Be4Te3Se (space group P-4m2), interstitial Se, in the growth that favours it most
functional: r2SCAN with HSE06 band edges
remark: further charges may be stable
formation energy with Fermi level at valence band top (charge +2): 3.57 eV
formation energy with Fermi level at valence band top (charge +1): 3.14 eV
formation energy with Fermi level at valence band top (charge 0): 2.95 eV
formation energy with Fermi level at valence band top (charge -1): 5.44 eV
formation energy with Fermi level at valence band top (charge -2): 7.80 eV

C16H6O8Pb2 (space group C2/m), electrons
functional: HSE06 + spin-orbit coupling
Seebeck coefficient at 600 K (doping 1e+18 per cm³): -621 μV/K
Seebeck coefficient at 600 K (doping 1e+19 per cm³): -423 μV/K
Seebeck coefficient at 600 K (doping 1e+20 per cm³): -228 μV/K
Seebeck coefficient at 600 K (doping 1e+21 per cm³): -78 μV/K

hexagonal Mg (0001)/monoclinic MoO2 (100) interface, lattice match 4
functional: r2SCAN+rVV10
work of separation: 1.75 J/m²
shortest distance across: 1.95 Å
contact potential: -0.465 eV

intermetallic Ti3Cu2Zn (space group No. 123)
functional: r²SCAN
formation energy: -0.13 eV/atom

santite (KB5O6(OH)4·2H2O)
functional: r2SCAN+rVV10
volume: 10.3 Å³/atom

LiHo3Ge2O8F2 (space group C2/c), Cl on O's site, site 8f at 0.16 0.43 0.37
functional: HSE
remark: 4f levels left out
transition level above valence band (+1/-1): 4.17 eV
transition level below conduction band (+1/-1): 2.01 eV

Sr4CuSn8 (space group Pmm2)
functional: r²SCAN
plasma frequency: 4.68 eV
rms Fermi velocity: 7.21 ×10⁵ m/s
resistivity times mean free path: 17.7 ×10⁻¹⁶ Ω m²
lowest plasma frequency: 1.92 eV
highest plasma frequency: 5.79 eV
resistivity times mean free path along best axis: 12.3 ×10⁻¹⁶ Ω m²

Ta0.68Nb0.18Al0.14Ox glass
functional: r2SCAN+rVV10
remark: a learned potential made the glass
harmonic heat capacity (500 K): 0.403 J/(g K)
harmonic heat capacity (600 K): 0.419 J/(g K)

RbSnH (rubidium tin hydride) (space group No. 11), on the lattice of KSnH
functional: HSE
computed band gap: 1.06 eV

Ba3Pd2S (space group Cmmm), spin-orbit: if heavy
functional: isotropic Eliashberg theory in r2SCAN
superconducting temperature by isotropic Eliashberg theory in r2SCAN, with any correction for spin-orbit coupling: 0.0 K

Ba3HfV2O9 (barium hafnium vanadium oxide) (space group No. 5)
functional: r2SCAN+U
net magnetic moment: 0.00 μB/atom

Sr2RhO4 (space group I41/acd)
functional: r²SCAN
electrons per atom (filled shells, Rh 4d): 7.0
band centre from the Fermi level (filled shells, Rh 4d): -3.51 eV
electrons per atom (filled shells, O 2p): 5.1
band centre from the Fermi level (filled shells, O 2p): -3.01 eV